Calculated properties

## Mn2IrGe (P4/mmm)
HSE06 results
remark: other calculations of this phase find no net moment
net moment: 7.80 μB/formula unit